{"compound": "ferberite (FeWO4)", "space_group": "P2/c, #13", "system": "start: r²SCAN", "method": "spin-polarised G0W0@r²SCAN", "r²SCAN-based G₀W₀ offset of the lowest unoccupied d level above the conduction band edge [eV]": 0.00}
{"compound": "Ba2NdAlO5", "space_group": "P2_1, #4", "method": "DFT-r2SCAN", "powder d_eff [pm/V]": 1.35, "max. d_SHG (all polarizations parallel) [pm/V]": 2.40, "Miller coefficient [pm/V]": 0.068}
{"compound": "Ti4Nb3Pt2", "space_group": "P-3m1, #164", "method": "DFT-r2SCAN", "DOS(EF) [per eV per atom]": 0.54}
{"compound": "MgSn5", "space_group": "C2/m, #12", "method": "DFT-r2SCAN", "400–700 nm absorption cross section per volume of a sphere in water in the small-particle limit [μm²/μm³]": 4.3, "700–1350 nm absorption cross section per volume of a sphere in water in the small-particle limit [μm²/μm³]": 1.2}